First-principles data

Y2Pd4In3 (Cmce) by DFT-r2SCAN => unscreened Drude ħω_p 3.88 eV, minimum principal-axis bare plasma energy ħω_p,min 3.70 eV, lowest plasmon excitation energy 11.72 eV, LSPR quality factor −ε′/ε″ (λ = 633 nm) 0.49, α_s (opaque sample) 37 %, visible light transmittance of a 10 nm film 36 %
ordered Ba0.5Ca0.5Mg5 (#47) by DFT-r2SCAN => unscreened Drude ħω_p 4.35 eV, minimum principal-axis bare plasma energy ħω_p,min 3.88 eV, lowest plasmon excitation energy 9.68 eV, LSPR quality factor −ε′/ε″ (λ = 633 nm) 1.1, α_s (opaque sample) 26 %, visible light transmittance of a 10 nm film 28 %
Al14ZnAg (#38) by DFT-r2SCAN => unscreened Drude ħω_p 7.84 eV, minimum principal-axis bare plasma energy ħω_p,min 7.55 eV, lowest plasmon excitation energy 15.64 eV, LSPR quality factor −ε′/ε″ (λ = 633 nm) 2.0, α_s (opaque sample) 11 %, visible light transmittance of a 10 nm film 8 %
Ga2Rh2SrB (#123) by DFT-r2SCAN => unscreened Drude ħω_p 3.40 eV, minimum principal-axis bare plasma energy ħω_p,min 3.13 eV, lowest plasmon excitation energy 14.44 eV, α_s (opaque sample) 51 %, visible light transmittance of a 10 nm film 36 %, width of the energy range where the principal components of Re ε differ in sign 0.00 eV
BeRh4Si2 (#123) by DFT-r2SCAN => unscreened Drude ħω_p 6.63 eV, lowest plasmon excitation energy 21.90 eV, LSPR quality factor −ε′/ε″ (λ = 633 nm) 0.20, α_s (opaque sample) 40 %, visible light transmittance of a 10 nm film 33 %, width of the energy range where the principal components of Re ε differ in sign 0.00 eV
Pd4Zr3P3 (#62) by DFT-r2SCAN => unscreened Drude ħω_p 1.74 eV, minimum principal-axis bare plasma energy ħω_p,min 1.54 eV, lowest plasmon excitation energy 18.99 eV, α_s (opaque sample) 48 %, visible light transmittance of a 10 nm film 20 %, width of the energy range where the principal components of Re ε differ in sign 0.00 eV
InNbRh2 (#139) by DFT-r2SCAN => unscreened Drude ħω_p 3.16 eV, minimum principal-axis bare plasma energy ħω_p,min 2.39 eV, lowest plasmon excitation energy 13.08 eV, α_s (opaque sample) 45 %, visible light transmittance of a 10 nm film 15 %, width of the energy range where the principal components of Re ε differ in sign 0.00 eV
Pt4RhSc5 (#123) by DFT-r2SCAN => unscreened Drude ħω_p 6.31 eV, minimum principal-axis bare plasma energy ħω_p,min 5.69 eV, lowest plasmon excitation energy 11.97 eV, LSPR quality factor −ε′/ε″ (λ = 633 nm) 1.0, α_s (opaque sample) 34 %, visible light transmittance of a 10 nm film 56 %
Pt2Ca3Sb3 (#63) by DFT-r2SCAN => unscreened Drude ħω_p 2.83 eV, minimum principal-axis bare plasma energy ħω_p,min 2.41 eV, lowest plasmon excitation energy 13.49 eV, α_s (opaque sample) 56 %, visible light transmittance of a 10 nm film 31 %, width of the energy range where the principal components of Re ε differ in sign 0.00 eV
Al3CuRh4 (#166) by DFT-r2SCAN => unscreened Drude ħω_p 5.01 eV, minimum principal-axis bare plasma energy ħω_p,min 4.56 eV, lowest plasmon excitation energy 20.02 eV, LSPR quality factor −ε′/ε″ (λ = 633 nm) 0.14, α_s (opaque sample) 43 %, visible light transmittance of a 10 nm film 29 %
IrHf3Si3 (#12) by DFT-r2SCAN => unscreened Drude ħω_p 2.74 eV, minimum principal-axis bare plasma energy ħω_p,min 2.57 eV, lowest plasmon excitation energy 19.59 eV, α_s (opaque sample) 48 %, visible light transmittance of a 10 nm film 25 %, width of the energy range where the principal components of Re ε differ in sign 0.00 eV
Mo3VNb (#63) by DFT-r2SCAN => unscreened Drude ħω_p 7.07 eV, minimum principal-axis bare plasma energy ħω_p,min 6.37 eV, lowest plasmon excitation energy 11.26 eV, LSPR quality factor −ε′/ε″ (λ = 633 nm) 0.09, α_s (opaque sample) 32 %, visible light transmittance of a 10 nm film 14 %
RuNb5Ta2 (#55) by DFT-r2SCAN => unscreened Drude ħω_p 6.42 eV, minimum principal-axis bare plasma energy ħω_p,min 5.24 eV, lowest plasmon excitation energy 11.00 eV, LSPR quality factor −ε′/ε″ (λ = 633 nm) 0.17, α_s (opaque sample) 32 %, visible light transmittance of a 10 nm film 18 %
SnAu10Ba (#47) by DFT-r2SCAN => unscreened Drude ħω_p 4.51 eV, minimum principal-axis bare plasma energy ħω_p,min 4.08 eV, LSPR quality factor −ε′/ε″ (λ = 633 nm) 0.58, α_s (opaque sample) 36 %, visible light transmittance of a 10 nm film 33 %, width of the energy range where the principal components of Re ε differ in sign 0.00 eV
Mg3Au2In (Pmc21) by DFT-r2SCAN => unscreened Drude ħω_p 5.97 eV, minimum principal-axis bare plasma energy ħω_p,min 5.38 eV, lowest plasmon excitation energy 11.22 eV, LSPR quality factor −ε′/ε″ (λ = 633 nm) 1.4, α_s (opaque sample) 21 %, visible light transmittance of a 10 nm film 23 %
Hf3GaN2 (#194) by DFT-r2SCAN => unscreened Drude ħω_p 3.18 eV, minimum principal-axis bare plasma energy ħω_p,min 2.99 eV, lowest plasmon excitation energy 15.81 eV, LSPR quality factor −ε′/ε″ (λ = 633 nm) 0.10, α_s (opaque sample) 40 %, visible light transmittance of a 10 nm film 18 %
BiIn4Pd15 (#123) by DFT-r2SCAN => unscreened Drude ħω_p 3.49 eV, minimum principal-axis bare plasma energy ħω_p,min 2.88 eV, LSPR quality factor −ε′/ε″ (λ = 633 nm) 0.29, α_s (opaque sample) 36 %, visible light transmittance of a 10 nm film 18 %, width of the energy range where the principal components of Re ε differ in sign 0.00 eV
Zn2Sr3Ge2 (#12) by DFT-r2SCAN => unscreened Drude ħω_p 2.66 eV, minimum principal-axis bare plasma energy ħω_p,min 1.86 eV, lowest plasmon excitation energy 11.58 eV, α_s (opaque sample) 55 %, visible light transmittance of a 10 nm film 33 %, width of the energy range where the principal components of Re ε differ in sign 0.00 eV
BaCuZnGe2 (I-4m2) by DFT-r2SCAN => unscreened Drude ħω_p 4.53 eV, minimum principal-axis bare plasma energy ħω_p,min 4.10 eV, lowest plasmon excitation energy 12.47 eV, α_s (opaque sample) 49 %, visible light transmittance of a 10 nm film 27 %, width of the energy range where the principal components of Re ε differ in sign 0.00 eV
Al3IrLa3Ge2 (#189) by DFT-r2SCAN => unscreened Drude ħω_p 2.45 eV, minimum principal-axis bare plasma energy ħω_p,min 2.18 eV, lowest plasmon excitation energy 0.56 eV, width of the transparency window above the plasmon 0.10 eV, α_s (opaque sample) 50 %, visible light transmittance of a 10 nm film 19 %
PtMn2Ti3 (#123) by DFT-r2SCAN => unscreened Drude ħω_p 3.37 eV, minimum principal-axis bare plasma energy ħω_p,min 2.73 eV, lowest plasmon excitation energy 10.76 eV, α_s (opaque sample) 40 %, visible light transmittance of a 10 nm film 13 %, width of the energy range where the principal components of Re ε differ in sign 0.00 eV
Co2TaHf2 (#71) by DFT-r2SCAN => unscreened Drude ħω_p 3.86 eV, minimum principal-axis bare plasma energy ħω_p,min 3.74 eV, lowest plasmon excitation energy 18.26 eV, LSPR quality factor −ε′/ε″ (λ = 633 nm) 0.07, α_s (opaque sample) 38 %, visible light transmittance of a 10 nm film 17 %
Pd3Y4 (#166) by DFT-r2SCAN => unscreened Drude ħω_p 4.02 eV, minimum principal-axis bare plasma energy ħω_p,min 3.90 eV, lowest plasmon excitation energy 11.28 eV, LSPR quality factor −ε′/ε″ (λ = 633 nm) 0.42, α_s (opaque sample) 41 %, visible light transmittance of a 10 nm film 45 %
IrRhZrHf (#216) by DFT-r2SCAN => unscreened Drude ħω_p 6.26 eV, lowest plasmon excitation energy 12.42 eV, LSPR quality factor −ε′/ε″ (λ = 633 nm) 0.57, α_s (opaque sample) 38 %, visible light transmittance of a 10 nm film 51 %, mean ε2 over 800–2500 nm (interband only, no Drude term) 29
GaAu2Mg3Y3 (#189) by DFT-r2SCAN => unscreened Drude ħω_p 3.64 eV, minimum principal-axis bare plasma energy ħω_p,min 2.64 eV, lowest plasmon excitation energy 12.24 eV, LSPR quality factor −ε′/ε″ (λ = 633 nm) 0.35, α_s (opaque sample) 37 %, visible light transmittance of a 10 nm film 26 %
Hf4LaSe8 (#166) by r2SCAN+rVV10 => unscreened Drude ħω_p 3.33 eV, minimum principal-axis bare plasma energy ħω_p,min 1.39 eV, lowest plasmon excitation energy 1.47 eV, width of the transparency window above the plasmon 0.55 eV, α_s (opaque sample) 62 %, visible light transmittance of a 10 nm film 48 %
Ti2Ta (P6/mmm) by DFT-r2SCAN => unscreened Drude ħω_p 3.56 eV, minimum principal-axis bare plasma energy ħω_p,min 3.22 eV, lowest plasmon excitation energy 9.42 eV, α_s (opaque sample) 41 %, visible light transmittance of a 10 nm film 18 %, width of the energy range where the principal components of Re ε differ in sign 0.00 eV
In2Zn15Ca2 (#166) by DFT-r2SCAN => unscreened Drude ħω_p 4.64 eV, minimum principal-axis bare plasma energy ħω_p,min 4.49 eV, lowest plasmon excitation energy 11.83 eV, LSPR quality factor −ε′/ε″ (λ = 633 nm) 0.41, α_s (opaque sample) 27 %, visible light transmittance of a 10 nm film 11 %
IrSc3B7 (#63) by DFT-r2SCAN => unscreened Drude ħω_p 2.49 eV, minimum principal-axis bare plasma energy ħω_p,min 2.12 eV, lowest plasmon excitation energy 20.33 eV, α_s (opaque sample) 53 %, visible light transmittance of a 10 nm film 30 %, width of the energy range where the principal components of Re ε differ in sign 0.00 eV
AlNi5Sb (#123) by DFT-r2SCAN => unscreened Drude ħω_p 2.89 eV, minimum principal-axis bare plasma energy ħω_p,min 2.65 eV, lowest plasmon excitation energy 18.82 eV, LSPR quality factor −ε′/ε″ (λ = 633 nm) 0.63, α_s (opaque sample) 33 %, visible light transmittance of a 10 nm film 25 %
Ga6InMg (#123) by DFT-r2SCAN => unscreened Drude ħω_p 9.17 eV, minimum principal-axis bare plasma energy ħω_p,min 8.78 eV, lowest plasmon excitation energy 13.16 eV, LSPR quality factor −ε′/ε″ (λ = 633 nm) 2.7, α_s (opaque sample) 9 %, visible light transmittance of a 10 nm film 10 %
Ru5NbY2Si2 (#127) by DFT-r2SCAN => unscreened Drude ħω_p 2.70 eV, minimum principal-axis bare plasma energy ħω_p,min 2.36 eV, lowest plasmon excitation energy 19.69 eV, α_s (opaque sample) 49 %, visible light transmittance of a 10 nm film 16 %, width of the energy range where the principal components of Re ε differ in sign 0.00 eV